{"formula": "Mg₆ScY", "sg": "P4/mmm, #123", "xc": "r2SCAN", "incompressibility [GPa]": 43}
{"formula": "K₃Rb₃Te₄Se₂", "sg": "P-62m, #189", "xc": "r²SCAN+rVV10", "nearest-neighbour spacing d(Se–Se) [Å]": 2.40, "nearest-neighbour spacing d(Te–Te) [Å]": 2.82, "K–Se nearest-neighbor distance [Å]": 3.38, "Rb–Se nearest-neighbor distance [Å]": 3.46}
{"formula": "Sr₄As₂O", "sg": "I4/mmm, #139", "case": "Sr vacancy, Wyckoff position 4c at (0, 0.5, 0)", "xc": "r²SCAN+rVV10 with HSE06 band edges", "remark": "further charges may be stable", "emission linewidth at 300 K for electron capture by the -1 charge state [eV]": 0.35}
{"formula": "BaB₂Se₄", "sg": "Cc, #9", "case": "absolute temperature 600 K", "xc": "r²SCAN+rVV10", "median phonon group velocity (heat-carrying modes, minimum-κ direction) [km/s]": 1.1, "median lifetime of phonons carrying heat along the worst-conducting direction [ps]": 4.1}
{"formula": "Bi₃O₄F", "sg": "P2/c, #13", "xc": "r2SCAN", "stiffness matrix element C11 [GPa]": 58.7, "stiffness matrix element C12 [GPa]": 27.4, "stiffness matrix element C13 [GPa]": 27.6, "stiffness matrix element C22 [GPa]": 46.2, "stiffness matrix element C23 [GPa]": 5.6, "stiffness matrix element C33 [GPa]": 90.5}
{"formula": "MgHgSe2", "sg": "P3m1", "case": "Hg on Se's site", "xc": "HSE06", "remark": "further charges may be stable", "(0/2+) thermodynamic transition level above the valence band edge [eV]": 1.08, "(0/2+) thermodynamic transition level below the conduction band edge [eV]": 0.06}
{"formula": "Ta₂AgTe₄", "sg": "C2/m, #12", "case": "spin-unpolarized", "xc": "r²SCAN+rVV10", "mean atomic volume [Å³ per atom]": 26.0}
{"formula": "CoNiTe₄", "sg": "P2/m, #10", "xc": "r²SCAN+rVV10", "exfoliation energy normalised by in-plane area [meV/Å^2]": 35.8, "E_exf per atom [meV per atom]": 151, "Fermi-level DOS of the isolated layer [per eV per atom]": 0.29, "monolayer WF [eV]": 5.03, "out-of-plane distance between a layer's outermost nuclei [Å]": 2.86}